Simulation summary

Within r²SCAN, Sb-alloyed PtSn4 (Sb site fraction 5/16 on the Sn sublattice) (remark: it fails the test of stability) is found to have a volume change on forming from the elements of -6.36 %, a heat of formation of -0.2438 eV/atom and an energy above competing phases of 0.0860 eV/atom.